First-principles data

| compound | space group | method | result |
|---|---|---|---|
| HgCdSeTe | R3m, rhombohedral | PBE | unit cell volume (hexagonal axes, 12 atoms) 322.3 Å³ |
| CsRbInBiI6 | F-43m | HSE06 | unit cell volume (Z = 4) 2006 Å³; volume per atom 50.15 Å³ |
| r-BN | R3m, rhombohedral | r2SCAN+rVV10 | unit cell volume (hexagonal axes) 52.83 Å³; number of formula units Z 3 |
| PtTa2S6 (platinum tantalum sulfide) | C2/m, monoclinic | r2SCAN+D3(BJ) | unit cell volume 348.0 Å³; number of atoms in the cell 18 |
| NiPtPb2 intermetallic | P-3m1, trigonal | HSEsol | unit cell volume 78.36 Å³; number of atoms in the cell 4 |
| Cs2BaTe2 (cesium barium telluride) | P-3m1, trigonal | r2SCAN | unit cell volume 254.2 Å³; number of formula units Z 1 |
| Zr2CrN (zirconium chromium nitride) | P6_3/mmc, hexagonal | PBEsol | unit cell volume 121.1 Å³; number of atoms in the cell 8 |
| Na2PdO2 | Cmc21 | r2SCAN+D3(BJ)-ATM | unit cell volume (20 atoms) 253.8 Å³ |
| ScNiLiAl intermetallic | Imm2, orthorhombic | HSE06 | unit cell volume 116.9 Å³; number of formula units Z 2 |
| Na2AgF3 | Immm | r2SCAN | unit cell volume (12 atoms) 158.1 Å³ |
| CsRbMg2P2 (cesium rubidium magnesium phosphide) | P4mm, tetragonal | r2SCAN+D4+SOC | unit cell volume (6 atoms) 166.5 Å³; volume per atom 27.75 Å³ |
| In2Ta2NbSe6 (indium tantalum niobium selenide) | R32, rhombohedral | r2SCAN | unit cell volume (hexagonal axes) 814.4 Å³; number of formula units Z 3 |
| Zr2NbC2N | P-3m1 | PBEsol | unit cell volume 70.99 Å³; number of atoms in the cell 6 |
| SnCdO2 (tin cadmium oxide) | P4mm, tetragonal | optB88-vdW | unit cell volume 70.19 Å³; number of formula units Z 1 |
| NaMn4O8 | C2/m | r2SCAN+U+rVV10 | unit cell volume 319.3 Å³; number of atoms in the cell 26; volume per atom 12.28 Å³ |
| wurtzite CdO | P6_3mc, hexagonal | rev-vdW-DF2 | unit cell volume (Z = 2) 67.64 Å³; volume per atom 16.91 Å³ |